{"compound": "Au3GaBi2", "space_group": "Imm2", "method": "DFT (r2SCAN)", "volume of the conventional unit cell [Å³]": 268.1, "number of atoms in the cell": 12, "volume per atom [Å³]": 22.34}
{"compound": "stannite CuZn2InS4", "space_group": "I-42m", "method": "DFT (r2SCAN)", "unit cell volume (Z = 2) [Å³]": 325.3}
{"compound": "hexagonal close-packed lithium metal", "method": "DFT (r2SCAN)", "unit-cell volume [Å³]": 42.23, "number of atoms in the cell": 2}
{"compound": "Fe2Re4O16(S2)·12H2O", "space_group": "P-1", "method": "r2SCAN+rVV10", "cell volume (60 atoms) [Å³]": 713.4, "volume per atom [Å³]": 11.89}